* full-Heusler NbNi$_2$Sn: DFT (LDA) unit cell volume (16 atoms) 223.0 Å³
* ZrNb$_2$N$_3$ (P$\bar{3}$m1, #164): PET-OMAD-S (machine-learned potential) unit cell volume (Z = 1) 65.30 Å³, volume per atom 10.88 Å³
* HfGe$_2$SiO$_8$ (I$\bar{4}$m2, #119): DFT (LDA) unit cell volume 247.8 Å³, number of formula units Z 2
* cubic K2PtBr6 (Fm-3m): DFT-r2SCAN volume of the conventional unit cell (Z = 4) 1114 Å³
* Rb$_4$SeTe (R$\bar{3}$m, #166): MACE-MPA-0+D3(BJ) (machine-learned potential) unit cell volume (hexagonal axes) 836.6 Å³, number of formula units Z 3
* Na$_3$YBr$_6$ (R3, #146): DFT-PBE unit cell volume (hexagonal axes, Z = 3) 964.2 Å³
* Ni$_2$MnS$_4$ (Imma, #74): DFT-r2SCAN unit cell volume (28 atoms) 445.2 Å³, volume per atom 15.90 Å³
* LiLuSiO$_4$ (Pbcn, #60): DFT-HSE06 unit-cell volume 280.0 Å³, number of formula units Z 4